1. MgCo2Mn2O8 (Imm2): r²SCAN+U (remark: without scattering by spins) lattice thermal conductivity along the a axis at 300 K from the Boltzmann transport equation with r2SCAN+U 42.18 W m⁻¹ K⁻¹, lattice thermal conductivity along the b axis at 300 K (BTE, r2SCAN+U) 48.38 W m⁻¹ K⁻¹, r²SCAN+U Boltzmann transport lattice thermal conductivity κ_lat along [001] at 300 K 41.68 W m⁻¹ K⁻¹, lattice thermal conductivity along the most conductive direction at 300 K (BTE, r2SCAN+U) 48.38 W m⁻¹ K⁻¹, κl,avg (300 K, isotopically pure, BTE, r²SCAN+U) 44.33 W m⁻¹ K⁻¹
2. W₃TeO₁₂ (P1): r²SCAN+U lattice thermal conductivity along the a axis at 300 K from the Boltzmann transport equation with r2SCAN+U 11.48 W m⁻¹ K⁻¹, lattice thermal conductivity along the b axis at 300 K (BTE, r2SCAN+U) 12.40 W m⁻¹ K⁻¹, r²SCAN+U Boltzmann transport lattice thermal conductivity κ_lat along [001] at 300 K 11.07 W m⁻¹ K⁻¹, lattice thermal conductivity along the most conductive direction at 300 K (BTE, r2SCAN+U) 12.91 W m⁻¹ K⁻¹, phonon mean free path at 50% cumulative lattice thermal conductivity at 300 K (BTE, r2SCAN+U) 27.1 nm, κl,avg (300 K, isotopically pure, BTE, r²SCAN+U) 11.69 W m⁻¹ K⁻¹
3. Ba₂MgCoCr₂F₁₄ (C2/c): r²SCAN+U (remark: without scattering by spins) lattice thermal conductivity along the a axis at 300 K from the Boltzmann transport equation with r2SCAN+U 0.79 W m⁻¹ K⁻¹, lattice thermal conductivity along the b axis at 300 K (BTE, r2SCAN+U) 1.14 W m⁻¹ K⁻¹, r²SCAN+U Boltzmann transport lattice thermal conductivity κ_lat along [001] at 300 K 1.16 W m⁻¹ K⁻¹, lattice thermal conductivity along the most conductive direction at 300 K (BTE, r2SCAN+U) 1.16 W m⁻¹ K⁻¹, κl,avg (300 K, isotopically pure, BTE, r²SCAN+U) 1.03 W m⁻¹ K⁻¹
4. hafnium vanadium oxide (HfVO₄) (C2/m): r²SCAN+U (remark: without scattering by spins) lattice thermal conductivity along the a axis at 300 K from the Boltzmann transport equation with r2SCAN+U 6.93 W m⁻¹ K⁻¹, lattice thermal conductivity along the b axis at 300 K (BTE, r2SCAN+U) 9.78 W m⁻¹ K⁻¹, r²SCAN+U Boltzmann transport lattice thermal conductivity κ_lat along [001] at 300 K 6.07 W m⁻¹ K⁻¹, lattice thermal conductivity along the most conductive direction at 300 K (BTE, r2SCAN+U) 9.78 W m⁻¹ K⁻¹, κl,avg (300 K, isotopically pure, BTE, r²SCAN+U) 7.49 W m⁻¹ K⁻¹